Simulation summary

According to hybrid DFT (HSE06), a Ti interstitial (Ti_i) in baddeleyite TiO2 (remark: further charges may be stable) has an E(4+/3+) - E_VBM of 2.14 eV, an E_CBM - E(4+/3+) of 1.70 eV, an E(3+/2+) - E_VBM of 2.80 eV, an E_CBM - E(3+/2+) of 1.03 eV, an E(2+/+) - E_VBM of 3.11 eV and an E_CBM - E(2+/+) of 0.73 eV.